{"compound": "La4NiSi3", "space_group": "Pmm2", "method": "r2SCAN", "remark": "metallic, and in good metals electrons carry most of the heat", "Debye temperature [K]": 225, "minimum phonon thermal conductivity [W/m-K]": 0.51}
{"compound": "AuCu3-type YbIn3", "method": "HSE06+D3", "Debye temperature [K]": 238}
{"compound": "B2 TiFe", "measured": "Debye temperature 529 K (CsCl type, Mossbauer lattice temperature from 78-295 K slope, bare Fe atom mass assumed, 57Fe Mossbauer recoil-free fraction)", "method": "B3LYP", "Debye temperature [K]": 626}
{"compound": "monoclinic Cu2GeS3", "space_group": "Cc", "measured": "Debye temperature 254 K (300 K)", "method": "r²SCAN0", "Debye temperature [K]": 361}
{"compound": "cubic AuIn2", "space_group": "Fm-3m", "measured": "Debye temperature 187 K (CaF2 type, calorimetric, from 1.4-4.2 K heat capacity, low-temperature calorimetry)", "method": "HSEsol", "Debye temperature [K]": 187}